DFT results

Pb$_{5}$O$_{4}$Te in P2$_{1}$/m
functional: DFT (PBE)
magnetic moment per atom: 0.00 μB per atom

half-Heusler SnPtMn in F-43m, at p = 6 GPa
functional: DFT (PBE)
magnetic moment per atom: 1.16 μB per atom
expt.: SnPtMn (F-43m) at ambient pressure: saturation moment per atom 1.17 μB (ground state)

LiTi2Ni3Sb3 in I-4m2
functional: DFT (PBE)
magnetic moment per atom: 0.00 μB per atom

Co$_{2}$NdB$_{2}$ in P2$_{1}$/c
functional: DFT (r2SCAN)
remark: 4f moments left out
magnetic moment per atom: 0.00 μB per atom
expt.: Co2NdB2 (I4/mmm): saturation moment per atom 0.252 μB